Compound, Symmetry, Theory, ΔE_mix vs. I4̄2m BeCu₂GeS₄ and I4̄2m BeCu₂GeSe₄ [meV atom⁻¹]
Cu₂BeGeSeS₃, "Cm, No. 8", SOGGA, 4.088